Calculated properties

1. SrHfS3 (R-3): r²SCAN+rVV10 mean electron mass 1.10 electron masses
2. wolframite-type indium tantalate, -2% [100] uniaxial strain: vdW-DF2 mean electron mass 1.04 electron masses
3. CsLa3CCl6 (C2/m): r²SCAN+rVV10 mean electron mass 0.49 electron masses
4. perovskite CaCoH3: r²SCAN mean electron mass 2.20 electron masses
5. InBiNb2O8 (I-4): HSE mean electron mass 1.10 electron masses
6. Ra3HgNb2O9 (P-3m1): r²SCAN mean electron mass 1.10 electron masses
7. CoRhF6 (P-1): r²SCAN+U mean electron mass 5.50 electron masses
8. Ca2Ga2Se2S3 (P-3m1): r²SCAN+rVV10 mean electron mass 0.19 electron masses
9. RbTe (Pbam), uniaxially strained by +2.4% along [100], zero transverse strain: GGA-PBEsol (remark: doubtful) mean electron mass 0.76 electron masses
10. La2Cu2O5 (P42/m): r²SCAN mean electron mass 8.00 electron masses
11. Hf2CN4 (P-3m1): GGA-PBEsol mean electron mass 1.06 electron masses
12. CIPS (CIPS): r²SCAN+rVV10 mean electron mass 0.36 electron masses
13. YPoBr (Pmmn): r²SCAN+rVV10 mean electron mass 0.79 electron masses
14. NaCaHoH6 (P-6): r²SCAN mean electron mass 1.00 electron masses
15. C16H28Mg3N2O24 (P-1): r²SCAN+rVV10 mean electron mass 5.80 electron masses
16. In2PaCl6 (P2_1/c): r²SCAN+rVV10 mean electron mass 32.00 electron masses